Simulation summary

| Crystal | Space group | System | Method | Result |
|---|---|---|---|---|
| zinc blende CdTe | - | (001)-plane biaxial strain: -1% | LAK | lowest optical phonon frequency at Γ (imaginary shown as negative) 131.2 1/cm |
| TiTaNb2 | P4mm | - | r2SCAN | lowest optical phonon frequency at Γ (imaginary shown as negative) 90.67 1/cm |
| IrCu | P4/mmm | - | LDA | lowest optical phonon frequency at Γ (imaginary shown as negative) 180.2 1/cm |
| LiZnP | F-43m | under uniaxial strain of -0.75% in the [111] direction | PBEsol | lowest optical phonon frequency at Γ (imaginary shown as negative) 236.7 1/cm; mean phonon thermal conductivity κph at a temperature of 300 K 10.25 W/(m·K); lattice thermal conductivity perpendicular to the c axis at 300 K 10.15 W/(m·K); lattice thermal conductivity in the c direction at 300 K 10.45 W/(m·K); average κL at 300 K (isotopically pure) 10.47 W/(m·K) |
| Al2AsSb | P-4m2 | - | PBEsol | lowest optical phonon frequency at Γ (imaginary shown as negative) 74.26 1/cm |
| YScGaN3 | P3m1 | - | PBEsol | lowest optical phonon frequency at Γ (imaginary shown as negative) 94.18 1/cm; mean high-frequency relative permittivity 9.777; directionally averaged long-wavelength refractive index 3.127 |
| hcp Cd | P63/mmc | - | LDA | lowest optical phonon frequency at Γ (imaginary shown as negative) 44.06 1/cm |
| Ti2TaRu3 | P4/mmm | - | PET-OMat-S (machine-learned potential) | lowest optical phonon frequency at Γ (imaginary shown as negative) 92.31 1/cm |
| Ag2CuTi | P3m1 | - | EAM (force field) | lowest optical phonon frequency at Γ (imaginary shown as negative) 54.15 1/cm |
| LiPtAl2 | Fm-3m | - | LDA | lowest optical phonon frequency at Γ (imaginary shown as negative) 198.4 1/cm |
| Ag2CuSn | I-4m2 | - | r2SCAN | lowest optical phonon frequency at Γ (imaginary shown as negative) 83.38 1/cm |
| NbCo2Ga | P4/mmm | - | MACE-MPA-0 (machine-learned potential) | lowest optical phonon frequency at Γ (imaginary shown as negative) 113.7 1/cm |
| CaZn2As2 | P-3m1 | under 6 GPa | PBEsol | lowest optical phonon frequency at Γ (imaginary shown as negative) 75.69 1/cm; mean phonon thermal conductivity κph at a temperature of 300 K 6.595 W/(m·K); lattice thermal conductivity perpendicular to the c axis at 300 K 7.799 W/(m·K); lattice thermal conductivity in the c direction at 300 K 4.187 W/(m·K); average κL at 300 K (isotopically pure) 6.679 W/(m·K) |
| CuAl2 | P-3m1 | - | PBEsol | lowest optical phonon frequency at Γ (imaginary shown as negative) 160.7 1/cm |
| SnCdSeTe | P4/nmm | - | LDA | lowest optical phonon frequency at Γ (imaginary shown as negative) 31.26 1/cm |
| NaMoO2 | R-3m | - | PBEsol | lowest optical phonon frequency at Γ (imaginary shown as negative) 190.8 1/cm |